With r2SCAN, we obtain for As substituting for S in Mg4STe3 (space group Pmm2) (1 in 4) a lattice constant a of 4.470 Å, a lattice constant b of 9.011 Å, a lattice constant c of 6.144 Å, a mean distance from the doped site to its 4 nearest neighbours of 2.655 Å and a change in volume per atom of 1.081 %. Calculations on YBiAl$_{2}$O$_{6}$ (space group Pmn2$_{1}$) with r2SCAN yield a volume of 10.5 Å³/atom. With r2SCAN, we obtain for CaMnAsH (space group P4/nmm) (at 15 GPa) a calculated band gap of 0.00 eV. Calculations on KLiRuCl$_{6}$ (space group P$\bar{3}$1c) with r²SCAN+rVV10 yield an energy above hull of 48 meV/atom, a cohesive energy of 3.32 eV/atom and a density of 2.57 g/cm³.